compound & symmetry & method & result \\
\hline
Ca3Ga2Ge4O14 & C2 & DFT (r2SCAN) & Froehlich coupling parameter of the electron polaron 3.06; binding energy of the electron polaron 140 meV; polaron effective mass m*p (electron) 0.74 m_0; average longitudinal optical (LO) phonon energy 44 meV \\
trigonal ZnHfN2 & P3m1, No. 156 & DFT (r2SCAN) & Froehlich coupling parameter of the electron polaron 1.57; binding energy of the electron polaron 116 meV; polaron effective mass m*p (electron) 1.4 m_0; hole Fröhlich coupling constant 1.10; E_bind of the hole polaron 81 meV; effective mass of the hole polaron 0.75 m_0 \\